Computed values

[r2SCAN+rVV10] Sb₂Se₃ [P2₁/m] (remark: has imaginary modes): frequency of the most unstable phonon mode = -51 cm⁻¹, max. phonon frequency = 224 cm⁻¹, highest LO phonon frequency at Γ = 223 cm⁻¹
[r²SCAN] Ag₃F₆Y [R3̄c] (remark: has imaginary modes): frequency of the most unstable phonon mode = -36 cm⁻¹, max. phonon frequency = 490 cm⁻¹
[r2SCAN+U] BaFe₁₂O₁₉ [P6₃/mmc] (remark: has imaginary modes): frequency of the most unstable phonon mode = -39 cm⁻¹, max. phonon frequency = 726 cm⁻¹
[r²SCAN] Ba₈CuO₂₄W₃Y₄ [I4/mmm] (remark: has imaginary modes): frequency of the most unstable phonon mode = -57 cm⁻¹, max. phonon frequency = 867 cm⁻¹